Simulation summary

r2SCAN predicts that TaNbIr2 (P4/mmm) (remark: metallic, and in good metals electrons carry most of the heat) has a bulk over shear modulus of 2.53, a longitudinal sound speed of 5.01 km/s, a transverse sound speed of 2.55 km/s, a mean sound speed of 2.86 km/s, a Debye temperature of 339 K and a minimum lattice thermal conductivity of 0.89 W/(m K).
r2SCAN+rVV10 predicts that Tl<sub>3</sub>TaSe<sub>4</sub> (No. 217) has a bulk over shear modulus of 3.36, a longitudinal sound speed of 2.19 km/s, a transverse sound speed of 1.01 km/s, a mean sound speed of 1.14 km/s, a Debye temperature of 108 K and a minimum lattice thermal conductivity of 0.24 W/(m K).
r2SCAN predicts that Pd<sub>5</sub>Si (No. 12) (remark: metallic, and in good metals electrons carry most of the heat) has a bulk over shear modulus of 3.83, a longitudinal sound speed of 4.70 km/s, a transverse sound speed of 2.07 km/s, a mean sound speed of 2.33 km/s, a Debye temperature of 285 K and a minimum lattice thermal conductivity of 0.82 W/(m K).
r2SCAN+U gives NiAu2GeO4 (P2/m) a bulk over shear modulus of 2.91, a longitudinal sound speed of 4.98 km/s, a transverse sound speed of 2.42 km/s, a mean sound speed of 2.72 km/s, a Debye temperature of 354 K and a minimum lattice thermal conductivity of 1.0 W/(m K).
r2SCAN gives ZnPtIrO6 (P-31c) a bulk over shear modulus of 2.62, a longitudinal sound speed of 4.94 km/s, a transverse sound speed of 2.48 km/s, a mean sound speed of 2.78 km/s, a Debye temperature of 372 K and a minimum lattice thermal conductivity of 1.1 W/(m K).
r2SCAN predicts that Ca<sub>2</sub>ZrPt<sub>7</sub>P<sub>3</sub> (No. 119) (remark: metallic, and in good metals electrons carry most of the heat) has a bulk over shear modulus of 2.94, a longitudinal sound speed of 4.43 km/s, a transverse sound speed of 2.14 km/s, a mean sound speed of 2.41 km/s, a Debye temperature of 277 K and a minimum lattice thermal conductivity of 0.73 W/(m K).
r2SCAN+rVV10 gives AgBi (P21/m) (remark: metallic, and in good metals electrons carry most of the heat) a bulk over shear modulus of 4.32, a longitudinal sound speed of 2.99 km/s, a transverse sound speed of 1.26 km/s, a mean sound speed of 1.42 km/s, a Debye temperature of 147 K and a minimum lattice thermal conductivity of 0.37 W/(m K).
r2SCAN+rVV10 gives C<sub>14</sub>H<sub>10</sub>N<sub>4</sub>O<sub>6</sub>Zn (No. 2) a bulk over shear modulus of 2.06, a longitudinal sound speed of 3.72 km/s, a transverse sound speed of 2.02 km/s, a mean sound speed of 2.26 km/s, a Debye temperature of 310 K and a minimum lattice thermal conductivity of 0.92 W/(m K).
r2SCAN gives Hf<sub>2</sub>MoZn<sub>2</sub> (No. 65) (remark: metallic, and in good metals electrons carry most of the heat) a bulk over shear modulus of 3.39, a longitudinal sound speed of 4.05 km/s, a transverse sound speed of 1.87 km/s, a mean sound speed of 2.10 km/s, a Debye temperature of 240 K and a minimum lattice thermal conductivity of 0.64 W/(m K).
r2SCAN predicts that AlCr<sub>2</sub>VS<sub>6</sub> (No. 146) has a bulk over shear modulus of 1.80, a longitudinal sound speed of 7.10 km/s, a transverse sound speed of 4.01 km/s, a mean sound speed of 4.46 km/s, a Debye temperature of 514 K and a minimum lattice thermal conductivity of 1.3 W/(m K).
r2SCAN+U predicts that SmCrO<sub>4</sub> (No. 98) has a bulk over shear modulus of 2.94, a longitudinal sound speed of 6.02 km/s, a transverse sound speed of 2.91 km/s, a mean sound speed of 3.27 km/s, a Debye temperature of 405 K and a minimum lattice thermal conductivity of 1.1 W/(m K).
r2SCAN predicts that Ni<sub>2</sub>CuZn (No. 123) (remark: metallic, and in good metals electrons carry most of the heat) has a bulk over shear modulus of 2.83, a longitudinal sound speed of 5.42 km/s, a transverse sound speed of 2.66 km/s, a mean sound speed of 2.98 km/s, a Debye temperature of 397 K and a minimum lattice thermal conductivity of 1.2 W/(m K).